Calculated properties

Crystal; Space group; Method; Volume of the conventional unit cell [Å³]; Number of formula units Z
Ta3C2Si; #194; PBEsol; 151.5; 2